First-principles data

BaCuInS₃ (space group Cmcm); DFT-r2SCAN; shear modulus μ: 25.9 GPa; modulus of elasticity in tension: 67.7 GPa; lateral contraction ratio ν: 0.31; calculated density: 5.13 g/cm^3; bulk modulus −V(∂P/∂V): 57.4 GPa; elastic anisotropy index Aᵁ: 0.51